First-principles data

- Ag$_{5}$Mg (No. 65): r²SCAN energy above hull 1 meV/atom, cohesive energy 2.76 eV/atom, states at Fermi level 0.27 per eV per atom, unenhanced Sommerfeld coefficient 3.84 mJ/(mol K²), density 8.98 g/cm³
- Sc$_{4}$Y$_{2}$Si$_{3}$O$_{2}$ (No. 139): r²SCAN energy above hull 23 meV/atom, cohesive energy 5.74 eV/atom, states at Fermi level 0.46 per eV per atom, unenhanced Sommerfeld coefficient 12.0 mJ/(mol K²), density 3.84 g/cm³